Computed values

## Al3Ge2La2LuNi (Amm2, orthorhombic)
MACE-MPA-0 (machine-learned potential) results
unit cell volume (18 atoms): 377.6 Å³
volume per atom: 20.98 Å³

## MoSi4V (C2/m, monoclinic)
GGA-PBEsol results
unit-cell volume (12 atoms): 154.8 Å³
volume per atom: 12.90 Å³

## pyrite-type CdSe2 (Pa-3)
PET-MAD-S 1.6 (machine-learned potential) results
unit-cell volume: 297.2 Å³
number of formula units Z: 4

## Y2Sc (Cmcm)
rev-vdW-DF2 results
unit cell volume (Z = 4): 351.3 Å³
volume per atom: 29.28 Å³

## cubic perovskite F3RbZn
PET-OMAD-S (machine-learned potential) results
unit cell volume: 69.31 Å³
number of formula units Z: 1

## Mo2NbSe4Te2 (P3m1, trigonal)
r2SCAN+rVV10 results
unit cell volume (Z = 1): 209.3 Å³

## CoO4Re (Cmmm, orthorhombic)
r2SCAN+U+rVV10 results
volume of the conventional unit cell: 128.2 Å³
number of atoms in the cell: 12
volume per atom: 10.68 Å³

## Sr2YFeO6 (Fm-3m)
r²SCAN results
cell volume V: 520.3 Å³
number of formula units Z: 4

## Al8AsP7 (Pmm2, orthorhombic)
MACE-MPA-0 (machine-learned potential) results
cell volume: 335.5 Å³
number of formula units Z: 1
volume per atom: 20.97 Å³

## Pb3Pd2Zr (Fmm2, orthorhombic)
optPBE-vdW results
unit cell volume (24 atoms): 557.7 Å³

## Al3Cu2Pd (P4/mmm, tetragonal)
WC results
volume of the conventional unit cell (6 atoms): 80.89 Å³
volume per atom: 13.48 Å³

## AuInSTe (R3m, rhombohedral)
optB88-vdW results
unit cell volume (hexagonal axes, Z = 3): 365.3 Å³

## Ca4OS11Zr4 (P1, triclinic)
GGA-PBE results
volume of the unit cell: 436.7 Å³
number of formula units Z: 1

## HgS (Cmc21, orthorhombic)
Stillinger-Weber (force field) results
unit cell volume: 201.0 Å³
number of formula units Z: 4

## ordered Sn0.25Ge0.75 (R3m, rhombohedral)
GFN1-xTB (tight binding) results
cell volume (hexagonal axes): 314.2 Å³
number of atoms in the cell: 12

## MgO3Si (Cm, monoclinic)
GGA-PBE results
cell volume (20 atoms): 213.7 Å³

## Ca2KRbSb2 (P4mm, tetragonal)
r²SCAN results
conventional cell volume (6 atoms): 241.9 Å³

## BaCaSn (Pnma, orthorhombic)
r²SCAN results
unit-cell volume (Z = 4): 457.8 Å³

## Ba4InNbO8 (C2/m, monoclinic)
r²SCAN results
unit cell volume (Z = 2): 465.0 Å³

## AgAlBaMg (R3m, rhombohedral)
PET-OMAD-S (machine-learned potential) results
volume of the unit cell (hexagonal axes): 343.1 Å³
number of atoms in the cell: 12

## Al6Ge (Fm-3m, cubic)
r²SCAN results
volume of the conventional unit cell (28 atoms): 505.4 Å³

## Hf2Ir3Yb (P4/mmm, tetragonal)
r²SCAN results
conventional cell volume (Z = 1): 109.1 Å³
volume per atom: 18.18 Å³

## Hg2MgS2Se (Cmc21, orthorhombic)
GGA-PBEsol results
unit cell volume: 613.3 Å³
number of atoms in the cell: 24

## Ag2HgSSe3Sn (P1, triclinic)
r2SCAN+rVV10 results
conventional cell volume (8 atoms): 209.8 Å³
volume per atom: 26.22 Å³